First-principles data

Ag2BiGeO5 (P4/nmm) by r2SCAN+rVV10 → net moment per formula unit 0.00 μB
MnAuSb (P4/nmm) by PBEsol (remark: not the ground state) → net moment per formula unit 3.07 μB
3C-BaRuO3 by PBEsol → net moment per formula unit 1.23 μB
Sc2B2Se (P-6m2) by r²SCAN → net moment per formula unit 0.00 μB
SrMn2Sn2O7 (Cmcm) by PBE+U → net moment per formula unit 0.00 μB
KLi4Eu2P4 (Immm) by r²SCAN → net moment per formula unit 13.02 μB
Pt2CrO6 (P42/mnm) by r2SCAN+U → net moment per formula unit 2.00 μB
Ru2Co3Pd2 (C2/m) by PBEsol (remark: another spin order may be lower) → net moment per formula unit 4.91 μB
Mn3IrAl3Sn (P-6m2) by LDA (remark: another spin order may be lower) → net moment per formula unit 5.18 μB
Ac2NiScO6 (C2/m) by r2SCAN+U → net moment per formula unit 0.00 μB
Bi5NiPd10Te7 (P3m1) by r²SCAN → net moment per formula unit 0.00 μB
CrBr3 (R-3) by r2SCAN0 → net moment per formula unit 3.0 μB
Y2Co2Se5 (C2/c) by r2SCAN+rVV10 → net moment per formula unit 0.00 μB
Be12Mn (I4/mmm) by PBE → net moment per formula unit 1.43 μB
AgMnInS3 (P1) by PBEsol → net moment per formula unit 0.00 μB
Eu2MgGa3 (Cm) by r²SCAN → net moment per formula unit 0.00 μB
UAu2Si2 (P4/nmm) by LDA (VWN) (remark: not the ground state) → net moment per formula unit 2.54 μB
β-Si3N4 by HSE06 → net moment per formula unit 0.00 μB
spinel CdCr2S4 (Fd-3m) by r²SCAN → net moment per formula unit 6.00 μB
FeCo4Al3 (P4/mmm) by HSE06 → net moment per formula unit 5.60 μB
Tb2Pt3Cr3Te6 (P-3m1) by r²SCAN (remark: 4f moments left out; the magnetic order is undecided) → net moment per formula unit 4.56 μB
Ba2RhTaO6 (Fm-3m) by r²SCAN → net moment per formula unit 0.00 μB
CoZn (Pm-3m) by LDA (remark: doubtful) → net moment per formula unit 0.50 μB
KY2FeO6 (R-3) by r²SCAN (remark: another spin order may be lower) → net moment per formula unit 3.0 μB
ZrCr4As2 (P42/mnm) by r²SCAN → net moment per formula unit 0.00 μB
CeCuHf2N4 (Cmcm) by HSE06 (remark: another spin order may be lower) → net moment per formula unit 0.84 μB
SiTeS (P21/c) by r²SCAN → net moment per formula unit 0.00 μB
NiPtS2Cl2 (R-3m) by r2SCAN+rVV10 (remark: the magnetic order is undecided) → net moment per formula unit 2.00 μB
RbLuSn2Se6 (P1) by r2SCAN+rVV10 → net moment per formula unit 0.00 μB
MnCrIr6 (P-6m2) by PBEsol+SOC → net moment per formula unit 2.49 μB
Mn2As2Se5S3 (P1) by LDA (remark: another spin order may be lower) → net moment per formula unit 4.31 μB
LaLuFe2O6 (R32) by HSE12s (remark: another spin order may be lower) → net moment per formula unit 10.0 μB